Calculated properties

* SmTaC2 (R-3m): PBEsol, quasi-harmonic to first order, at constant pressure, with the electrons' part, if any heat capacity at constant pressure at 300 K by PBEsol 80.0 J/(mol K)
* BaPb(BO3)2 (R-3): PBEsol, quasi-harmonic to first order, at constant pressure heat capacity at constant pressure at 300 K by PBEsol 170 J/(mol K)
* Al7Ga2 (Cmmm): PBEsol, quasi-harmonic to first order, at constant pressure, with the electrons' part, if any heat capacity at constant pressure at 300 K by PBEsol 220.5 J/(mol K)
* ordered Ba0.2Sr0.8O (I4/m): PBEsol, quasi-harmonic to first order, at constant pressure, with the electrons' part, if any heat capacity at constant pressure at 300 K by PBEsol 46.6 J/(mol K)
* Co12GdB6 (R-3m): PBEsol, quasi-harmonic to first order, at constant pressure, with the electrons' part, if any heat capacity at constant pressure at 300 K by PBEsol 393 J/(mol K)
* AlAuZr (F-43m): PBEsol, quasi-harmonic to first order, at constant pressure heat capacity at constant pressure at 300 K by PBEsol 70.2 J/(mol K)
* SrAs2O6 (P-31m): PBEsol, quasi-harmonic to first order, at constant pressure heat capacity at constant pressure at 300 K by PBEsol 162.0 J/(mol K)
* ReWO6 (Fm-3m): PBEsol, quasi-harmonic to first order, at constant pressure, with the electrons' part, if any heat capacity at constant pressure at 300 K by PBEsol 148.0 J/(mol K)
* Zr6MnI12 (R-3): PBEsol, quasi-harmonic to first order, at constant pressure, with the electrons' part, if any heat capacity at constant pressure at 300 K by PBEsol 469 J/(mol K)
* AgLi (Pnma): PBEsol, quasi-harmonic to first order, at constant pressure heat capacity at constant pressure at 300 K by PBEsol 47.4 J/(mol K)
* Al7Ni3 (Im-3m): PBEsol, quasi-harmonic to first order, at constant pressure heat capacity at constant pressure at 300 K by PBEsol 227 J/(mol K)
* Zn9Mo (R-3m): PBEsol, quasi-harmonic to first order, at constant pressure, with the electrons' part, if any heat capacity at constant pressure at 300 K by PBEsol 250 J/(mol K)
* face-centered cubic Al: PBEsol, quasi-harmonic to first order, at constant pressure heat capacity at constant pressure at 300 K by PBEsol 24.0 J/(mol K) [expt.: heat capacity 24.2 J/(mol K) (fcc, 298 K)]
* NbB (Fm-3m): PBEsol, quasi-harmonic to first order, at constant pressure heat capacity at constant pressure at 300 K by PBEsol 36.4 J/(mol K)
* Ni4ZnO5 (I4/m): PBEsol, quasi-harmonic to first order, at constant pressure, with the electrons' part, if any heat capacity at constant pressure at 300 K by PBEsol 217 J/(mol K)
* full-Heusler AlVFe2: PBEsol, quasi-harmonic to first order, at constant pressure heat capacity at constant pressure at 300 K by PBEsol 86.8 J/(mol K)
* PaAs (Fm-3m): PBEsol, quasi-harmonic to first order, at constant pressure, with the electrons' part, if any heat capacity at constant pressure at 300 K by PBEsol 50.0 J/(mol K)
* Sn3Ca (Pm-3m): PBEsol, quasi-harmonic to first order, at constant pressure, with the electrons' part, if any heat capacity at constant pressure at 300 K by PBEsol 102.4 J/(mol K)
* BeZnSi2O6 (C222): PBEsol, quasi-harmonic to first order, at constant pressure heat capacity at constant pressure at 300 K by PBEsol 160 J/(mol K)
* GaAu (Pnma): PBEsol, quasi-harmonic to first order, at constant pressure heat capacity at constant pressure at 300 K by PBEsol 50.6 J/(mol K)
* Cu6P2S (P-3m1): PBEsol, quasi-harmonic to first order, at constant pressure, with the electrons' part, if any heat capacity at constant pressure at 300 K by PBEsol 222.3 J/(mol K)
* Ba2HgBi (Fm-3m): PBEsol, quasi-harmonic to first order, at constant pressure, with the electrons' part, if any heat capacity at constant pressure at 300 K by PBEsol 104.4 J/(mol K)
* Sc5As3P (P4/nmm): PBEsol, quasi-harmonic to first order, at constant pressure heat capacity at constant pressure at 300 K by PBEsol 212.4 J/(mol K)
* Rh2KGeP (Pnma): PBEsol, quasi-harmonic to first order, at constant pressure heat capacity at constant pressure at 300 K by PBEsol 117.5 J/(mol K)